First-principles data

compound & space group & theory & remark & result \\
\hline
cubic double perovskite MoMnSr$_{2}$O$_{6}$ & - & DFT-PBEsol & doubtful & unit cell volume (40 atoms) 457.7 Å³ \\
ZnCdSiO$_{4}$ & P2/m, no. 10 & MACE-MPA-0 (machine-learned potential) & - & unit cell volume 145.2 Å³; number of atoms in the cell 14 \\
InBr & Fm$\bar{3}$m, no. 225 & DFT-r2SCAN & - & unit cell volume (Z = 4) 291.0 Å³; volume per atom 36.38 Å³ \\
HgYbNa$_{2}$As$_{2}$ & Pmc2$_{1}$, no. 26 & DFT-r2SCAN & - & cell volume V 278.2 Å³; number of formula units Z 2; volume per atom 23.18 Å³ \\
ferroelectric TaLiO$_{3}$ & - & DFT-r2SCAN & - & conventional cell volume (hexagonal axes) 315.4 Å³; number of formula units Z 6 \\
TiAl5 & C2/m & MACE-MPA-0 (machine-learned potential) & - & conventional cell volume 192.5 Å³; number of atoms in the cell 12 \\
Co$_{4}$IrHf & F$\bar{4}$3m, no. 216 & SevenNet-l3i5 (machine-learned potential) & - & unit cell volume 311.2 Å³; number of formula units Z 4; volume per atom 12.97 Å³ \\
NbTa$_{5}$ & P2/m, no. 10 & DFT-r2SCAN & - & volume of the unit cell (6 atoms) 108.5 Å³ \\
Ru$_{2}$CeSi$_{2}$ & I4/mmm, no. 139 & DFT-r2SCAN & - & cell volume 171.5 Å³; number of atoms in the cell 10 \\
Nb$_{2}$HgO$_{6}$ & Pbcn, no. 60 & DFT-r2SCAN & - & unit-cell volume (Z = 4) 461.2 Å³ \\
Fe2In & P-3m1 & DFT-PBEsol & - & cell volume V (3 atoms) 42.06 Å³; volume per atom 14.02 Å³ \\
Pt$_{2}$Pd$_{3}$La & Amm2, no. 38 & DFT-r2SCAN & - & unit-cell volume 222.4 Å³; number of atoms in the cell 12 \\
Na$_{2}$Cs$_{2}$H$_{3}$F & P4/nmm, no. 129 & r2SCAN+rVV10 & - & cell volume V 336.6 Å³; number of formula units Z 2 \\
C$_{3}$BrN & P2$_{1}$/m, no. 11 & DFT (LDA) & doubtful: it relaxed to a cell whose proportions differ from the given one's by over 8% & unit cell volume (10 atoms) 166.2 Å³; volume per atom 16.62 Å³ \\
α-Sn & Fd-3m & DFT-PBE & - & unit-cell volume (8 atoms) 294.5 Å³; volume per atom 36.82 Å³ \\
kesterite ZnAg$_{2}$GeSe$_{4}$ & - & HSE06+D3 & - & volume of the unit cell 382.7 Å³; number of atoms in the cell 16 \\